First-principles data

Within r²SCAN, YHf2N3 in P-3m1, #164 is found to have a plasma frequency of 6.73 eV, a rms Fermi velocity of 9.31 ×10⁵ m/s, a resistivity times mean free path of 10.5 ×10⁻¹⁶ Ω m², a lowest plasma frequency of 6.70 eV, a highest plasma frequency of 6.79 eV and a resistivity times mean free path along best axis of 10.4 ×10⁻¹⁶ Ω m².